| Formula | Symmetry | Method | Result |
|---|---|---|---|
| Cu2 In2 Sb1 Sn1 | P4̄m2, No. 115 | HSE06 | energy of formation 0.00 eV/atom |
| Mg1 Pt2 Sr1 Ti1 | I4̄m2, No. 119 | r2SCAN | unscreened plasma energy of free electrons 2.75 eV; least unscreened plasma energy over polarisations 2.40 eV; lowest plasmon 10.02 eV; sunlight absorbed by an opaque piece 49 %; daylight through a 10 nm film 32 %; width of hyperbolic range 0.00 eV |